Computed values

With DFT (r2SCAN), we obtain for NiCo4S8 in F-43m, no. 216 a largest magnetic moment from the spin density integrated over an atomic sphere of 0.52 μB.